DFT results

Crystal  Space group  Method  Result
ordered Mg0.125Zn0.875O  P3m1, trigonal  HSE06 hybrid DFT  cell volume V (16 atoms) 190.7 Å³
Nb2Zr3HfN6  P3m1, trigonal  r2SCAN meta-GGA  cell volume V 138.3 Å³; number of formula units Z 1; volume per atom 11.53 Å³
Sr3Ag5In6  Pmmn  r2SCAN meta-GGA  cell volume V (28 atoms) 695.0 Å³
FeBi2TiO6  R-3, rhombohedral  MACE-MPA-0 (machine-learned potential)  cell volume V (hexagonal axes, Z = 3) 391.4 Å³; volume per atom 13.05 Å³